First-principles data

At the r2SCAN+U level, a random alloy of Sr0.375Ca0.625V3O7 in Pnma shows a mean magnitude of m_s(V) inside atomic spheres of 0.70 Bohr magnetons.